[PBE] MoWO5 [I4mm]: unit-cell volume (14 atoms) = 249.4 Å³
[PET-OMat-S (machine-learned potential)] Ge4S3Te [C2/m]: unit-cell volume = 350.2 Å³, number of formula units Z = 2, volume per atom = 21.89 Å³
[r2SCAN+D3(BJ)] CaAgBi [F-43m]: unit-cell volume (12 atoms) = 325.9 Å³, volume per atom = 27.16 Å³
[r²SCAN] Dy3Ni6Si2 [Im-3m]: unit-cell volume = 658.2 Å³, number of formula units Z = 4
[PBEsol] BaMgAl2Si [I4mm]: unit-cell volume (Z = 2) = 230.3 Å³, volume per atom = 23.03 Å³
[N12] YAlSi [P4/nmm]: unit-cell volume (6 atoms) = 112.2 Å³
[PBE+U] Na2InMnF8 [Cmcm]: unit-cell volume (48 atoms) = 682.1 Å³
[WC] Na2InGaSe4 [I-4]: unit-cell volume (16 atoms) = 453.7 Å³
[r²SCAN] scheelite-type LuVO4 [I41/a]: unit-cell volume = 272.9 Å³, number of formula units Z = 4, volume per atom = 11.37 Å³
[PBEsol] CaAlBr6 [Fm-3m]: unit-cell volume = 1191 Å³, number of formula units Z = 4, volume per atom = 37.23 Å³
[r²SCAN] Pb6Nb2S11 [P-3]: unit-cell volume (19 atoms) = 593.6 Å³
[r²SCAN] hcp silver: unit-cell volume = 34.64 Å³, number of atoms in the cell = 2
[PBE] K2HgPt2Te4 [C2/m]: unit-cell volume (Z = 2) = 626.9 Å³
[r²SCAN] ScTiAs [P4/nmm]: unit-cell volume = 107.1 Å³, number of atoms in the cell = 6
[PBE+U] Na4GdSn6 [P63/mmc]: unit-cell volume (Z = 2) = 636.2 Å³, volume per atom = 28.92 Å³
[r²SCAN] zinc blende scandium nitride [F-43m]: unit-cell volume = 116.5 Å³, number of formula units Z = 4, volume per atom = 14.57 Å³